Q: What does r²SCAN give for Sc2MoN4 in Pmma?
A: The unit cell volume (14 atoms) is 176.5 Å³.

Q: What does r²SCAN give for Cu3In in P6_3/mmc?
A: The unit cell volume (Z = 2) is 110.6 Å³.

Task: estimate the PET-OMAD-S (machine-learned potential) result for LiSc3Pd4 in Im-3m.
Answer: conventional cell volume (Z = 2) 263.5 Å³ and volume per atom 16.47 Å³

Task: estimate the r²SCAN result for Nb2FeB2 in P4/mbm.
Answer: cell volume V (Z = 2) 114.3 Å³ and volume per atom 11.43 Å³

Task: estimate the r²SCAN+U result for Mn3CrO6 in Ibca.
Answer: volume of the conventional unit cell 833.6 Å³ and number of formula units Z 8

Task: estimate the r²SCAN result for 1T-PdSe2 in P-3m1.
Answer: unit cell volume (3 atoms) 61.53 Å³

Q: What does LAK give for delafossite AgAlO2 in R-3m?
A: The unit cell volume (hexagonal axes, Z = 3) is 136.7 Å³.

Q: What does LDA give for LaGe2 in P6/mmm?
A: The cell volume (3 atoms) is 68.03 Å³.

Q: What does LDA give for RhCuAl2 in P4/mmm?
A: The conventional cell volume is 50.71 Å³ and the number of atoms in the cell is 4.

Task: estimate the HSE06 result for CeNiGe3 in Fmm2 (remark: doubtful).
Answer: unit-cell volume 368.0 Å³, number of formula units Z 4 and volume per atom 18.40 Å³

Task: estimate the PBE+D3(BJ) result for Bi2Sb4Te9 in C2/m.
Answer: volume of the unit cell 966.5 Å³, number of formula units Z 2 and volume per atom 32.22 Å³

Q: What does PBEsol give for NbV2N in C2221?
A: The unit cell volume (Z = 4) is 195.7 Å³.

Task: estimate the SevenNet-l3i5 (machine-learned potential) result for SrMgCu2 in R3m.
Answer: volume of the conventional unit cell (hexagonal axes) 278.8 Å³, number of formula units Z 3 and volume per atom 23.23 Å³

Task: estimate the HISS result for BaMgC2O6 in R-3.
Answer: unit cell volume (hexagonal axes, Z = 3) 364.6 Å³

Q: What does r²SCAN+D3(BJ) give for Mo2N in R-3m?
A: The unit cell volume (hexagonal axes) is 106.9 Å³ and the number of formula units Z is 3.

Q: What does PBE give for Mn3V2S8 in P-3m1?
A: The unit-cell volume is 217.2 Å³ and the number of atoms in the cell is 13.

Task: estimate the EAM (force field) result for Ti3Fe5 in Im-3m.
Answer: unit-cell volume (16 atoms) 213.2 Å³

Q: What does PBEsol give for Ti3Ta3C4Si2 in P3m1?
A: The conventional cell volume is 146.7 Å³, the number of atoms in the cell is 12 and the volume per atom is 12.23 Å³.

Q: What does r²SCAN+rVV10 give for Hf2As2S7 in Pm?
A: The unit cell volume is 277.1 Å³ and the number of formula units Z is 1.

Q: What does LDA give for CuZr2Sb3 in P-4m2?
A: The unit cell volume (6 atoms) is 126.2 Å³.

Task: estimate the MACE-MPA-0 (machine-learned potential) result for Ba3SrPd4Te4 in C2.
Answer: unit cell volume 719.7 Å³, number of formula units Z 2 and volume per atom 29.99 Å³

Task: estimate the SevenNet-0+D3(BJ) (machine-learned potential) result for PbZrF6 in Fm-3m.
Answer: unit-cell volume (32 atoms) 718.6 Å³

Task: estimate the PBEsol result for SbSeI in Pnma.
Answer: conventional cell volume 399.9 Å³, number of formula units Z 4 and volume per atom 33.32 Å³

Task: estimate the PBEsol result for AuCu3-type UPb3 (remark: not the ground state).
Answer: unit cell volume (Z = 1) 106.4 Å³